First-principles data

| Compound | Symmetry | System | Functional | Remark | Theoretical E$_{g}$ [eV] |
|---|---|---|---|---|---|
| rhombohedral KNa$_{2}$TlCl$_{6}$ | R3 | - | HSE06 | - | 3.75 |
| monoclinic Cs(NH$_{3}$)$_{2}$Te | C2/c | - | r2SCAN+rVV10 | - | 0.00 |
| tetragonal Rh$_{2}$Pd$_{2}$SbAs | P4mm | - | HSE06 | - | 0.00 |
| K2GeMoN4 | I-4 | - | HSE06 | - | 3.26 |
| monoclinic Fe$_{3}$Co | C2/m | - | r2SCAN | - | 0.00 |
| trigonal K$_{3}$Na$_{3}$Sc$_{2}$In$_{4}$O$_{12}$ | P$\bar{3}$m1 | - | r2SCAN | - | 2.91 |
| hexagonal HfTiGe | P$\bar{6}$2m | +1% uniaxial strain parallel to [11$\bar{2}$0] | PBEsol | - | 0.00 |
| triclinic OsSi$_{4}$P$_{4}$ | P1 | - | r2SCAN | - | 1.61 |
| orthorhombic ordered Hg$_{0.5}$Zn$_{0.5}$Te(100) surface | Pmn2$_{1}$ | slab thickness = 4.4 Å | r2SCAN | - | 1.94 |
| tetragonal Cs$_{3}$SbO | P$\bar{4}$m2 | - | HSE06 | - | 0.91 |
| Pb3Cd2Te5 | R-3m | - | r2SCAN | doubtful: the gap is so narrow that the bands may be crossed or inverted | 0.08 |
| tetragonal KCu$_{2}$P | I4$_{1}$/amd | - | HSE06 | - | 1.41 |
| monoclinic Ni$_{2}$Rh$_{6}$Pd | C2/m | - | r2SCAN | - | 0.00 |
| monoclinic Cu$_{2}$SiTe$_{3}$ | Cc | - | HSE06 | - | 0.88 |
| tetragonal Y$_{4}$In$_{2}$O | I4/mmm | - | HSE12 | - | 0.00 |
| tetragonal MgZr$_{2}$Pt$_{9}$ | P4/mmm | - | HSEsol | - | 0.00 |